Compound; Symmetry; System; Functional; Remark; Surface energy [J/m2]
Be4C5Si3(1 0 5) surface; I-4m2; -; r2SCAN; may be polar; 2.8
magnesium tin iron fluoride (MgSnFeF6); C2; (1 0 0) facet, 7.9 Å thin film; PET-OMat-S (machine-learned potential); -; 0.4
RhAg2Zn5 intermetallic; I4/mmm; (1 0 0) facet, 7.8 Å thin film; PBEsol; -; 1.3
Ba2OTe(0 0 1) surface; P4/nmm; -; r2SCAN; -; 0.2
Rb4Hf4Ge3O16; R3m; (10-11) surface; r2SCAN; may be polar; 0.8
RuSeTe(2 1 0) surface; P213; -; r²SCAN+rVV10; may be polar; 1.5
BrFPb(1 0 1) surface; Pnma; -; r2SCAN; -; 0.2
BaCdInBi2; P63/mmc; (10-12) surface; r²SCAN+rVV10; perhaps lowered by a distortion; 0.6
La5AgIn4 intermetallic; P4/mmm; (1 1 0) facet, 10.4 Å thin film; PBEsol; -; 0.8
lanthanum sulfide (La4S3); Cmmm; (0 1 0) facet; r2SCAN; -; 0.7
Ca3GeMg6Si3Sn(10-10) surface; P63; -; r2SCAN; -; 0.9
barium zinc antimonide (BaZn2Sb2); Pnma; (1 0 1) facet; PBEsol; -; 0.5